Calculated properties

CuV4Se8 (space group F-43m) was studied in r2SCAN, where its avg. Bader charge (Cu) equals 0.48 e, its avg. Bader charge (V) equals 1.40 e and its avg. Bader charge (Se) equals -0.76 e.
Within PET-OMat-S (machine-learned potential), Mn2FeAl (space group F-43m) is found to have an average volume per atom of 11.7 Å³ per atom.
RaMgAsH (space group P3m1) was studied in SCAN+rVV10, where its conduction-band effective mass equals 0.33 m₀.
Within DD-r2SCANH, Al3VO7 (space group C2) is found to have an offset of the lowest direct gap above the band gap computed with DD-r²SCANH of 0.00 eV.
TaRh3 (space group P63/mmc) was studied in TM, where its mean density of states in a window of roughly ±0.2 eV centred on EF equals 0.662 states/eV per atom.
Within r2SCAN with HSE06 band edges, an Al dopant on a Sn site (AlSn) in Ba2Sn3O8 (space group C2/m) (site 2a at 0 0 0, in the growth that favours it most) is found to have a formation energy at the VBM for charge state -1 of 3.39 eV.
SrPb2CdF8 (space group Pmmm) was studied in r2SCAN+SOC, where its r2SCAN+SOC band gap equals 3.95 eV.
Li2TlIO6 (space group R3) was studied in r2SCAN, where its E_form equals -1.07 eV atom⁻¹.
Within r2SCAN+U, Li4BiMnO6 (space group C2) is found to have a net magnetic moment μ of 0.00 μB per atom.
chalcopyrite ZnSnAs2 was studied in MACE-MPA-0 (machine-learned potential), where its E_form equals -0.20 eV atom⁻¹. When it is measured, the formation enthalpy is -58.6 kJ/mol, or -0.152 eV/atom.
Within r2SCAN, Tl2TiGe3O9 (space group P63/m) is found to have an incompressibility of 75 GPa.
Within r2SCAN, YRh2B (space group P6222) is found to have a G of 49.3 GPa, a Young's modulus E of 135 GPa, a Poisson's ratio (μ) of 0.37, a calculated density of 8.23 g cm⁻³, an inverse volume compressibility of 170 GPa and an A^U of 0.07.
Within r2SCAN, V4NiPd (space group Cmmm) (-3% biaxial strain in the (001) plane) is found to have a lowest zone-center optical phonon frequency (negative if imaginary) of 117.8 cm^-1.
Within r2SCAN, Ba2Ag3Ga4Al (space group P-4m2) is found to have a real part of the dielectric function at 633 nm of -8.7 and an imaginary permittivity ε″ at 633 nm of 16.
Zr8Ga4CN3 (space group P-3m1) was studied in r2SCAN, where its density of states at the Fermi level equals 0.33 per eV per atom.
MgTiGa2 (space group P4/mmm) was studied in PET-OMAD-S (machine-learned potential), where its lowest zone-center optical phonon frequency (negative if imaginary) equals 141.9 cm^-1.
Within r2SCAN, CaZrNbIr2 (space group I-4m2) is found to have a Vzz(Ca) of 1.69 ×10²¹ V/m², a η of the EFG at Ca of 0.00, a Ca quadrupolar coupling constant CQ (absolute value) of 1.67 MHz, a highest Ca NQR frequency of 0.358 MHz, a Vzz(Zr) of 11.8 ×10²¹ V/m² and a η of the EFG at Zr of 0.00.
Cs2AgF4 (space group Cmce) was studied in r2SCAN, where its calculated density equals 5.02 g cm⁻³, its energy above the lowest-energy combination of other phases equals -8 meV atom⁻¹ and its cohesive energy equals 3.43 eV atom⁻¹.
SrPdAu (space group C2/m) was studied in r2SCAN, where its Vzz(Sr) equals 0.94 ×10²¹ V/m², its η of the EFG at Sr equals 0.21, its Sr quadrupolar coupling constant CQ (absolute value) equals 6.97 MHz, its highest Sr NQR frequency equals 1.16 MHz, its Vzz(Pd) equals 3.75 ×10²¹ V/m² and its η of the EFG at Pd equals 0.46.
Rb3Pa3UN8 (space group R-3m) was studied in HSE06, where its computed smallest valence-to-conduction band separation at the same k-point equals 3.12 eV, its computed Eg^SOC equals 2.57 eV and its computed SOC-corrected minimum direct gap equals 2.63 eV.
Within r2SCAN, Ca2Ni6P5 (space group I4/mmm) is found to have a ρa(300 K) of 22 micro-ohm cm and an electrical resistivity along the c axis at room temperature of 33 micro-ohm cm.
K2Pd(SO4)2 (space group P-1) (at 300 K) was studied in r2SCAN, where its b-axis κph within one 100 nm crystallite equals 0.93 W/(m K).
Within DD-r2SCANH, Si2Cl (space group R-3m) is found to have a computed energy band gap of 2.04 eV.
TiFeRuAl (space group F-43m) was studied in r2SCAN, where its incompressibility equals 181 GPa.